DFT results

Task: estimate the PET-OMat-S (machine-learned potential) result for KSbTe2 [No. 160].
Answer: unit-cell volume (hexagonal axes) 441.7 Å³, number of atoms in the cell 12 and volume per atom 36.81 Å³

Task: estimate the r2SCAN result for strontium digallide [No. 191].
Answer: unit-cell volume (Z = 1) 77.07 Å³

Task: estimate the r2SCAN+rVV10 result for RbHf2Zr2N5 [No. 166].
Answer: unit-cell volume (hexagonal axes, Z = 3) 401.1 Å³

Q: What does MACE-MPA-0 (machine-learned potential) give for V4W5 [No. 12]?
A: The unit-cell volume (18 atoms) is 270.1 Å³ and the volume per atom is 15.01 Å³.

Task: estimate the r2SCAN result for NaInSi2O6 [No. 15].
Answer: unit-cell volume 466.0 Å³ and number of formula units Z 4

Q: What does RPBE give for wurtz-stannite CZSiS?
A: The unit-cell volume is 305.1 Å³ and the number of formula units Z is 2.

Q: What does r2SCAN give for Ti6Sn2O [No. 139]?
A: The unit-cell volume (Z = 2) is 291.6 Å³.

Q: What does PBEsol give for silver gallium ditelluride [No. 43]?
A: The unit-cell volume (Z = 8) is 952.2 Å³ and the volume per atom is 29.75 Å³.

Q: What does PBE0 give for LaNiC2 [Amm2]?
A: The unit-cell volume is 110.5 Å³ and the number of atoms in the cell is 8.

Q: What does PBEsol give for ScTi3C4 [No. 65]?
A: The unit-cell volume is 166.6 Å³ and the number of atoms in the cell is 16.

Task: estimate the LDA result for GaAl2B2Sb5 [No. 160].
Answer: unit-cell volume (hexagonal axes, Z = 3) 718.2 Å³

Q: What does r2SCAN give for Ra2CuWO6 [No. 139]?
A: The unit-cell volume (Z = 2) is 284.2 Å³.